r²SCAN's bands fitted to HSE06's (with spin-orbit coupling) gives cubic CdSeS (#198) (temperature: 600, bands: hse06, carriers: holes, doping: 19) a band gap of the bands used, in HSE06 with spin-orbit coupling of 1.81 eV.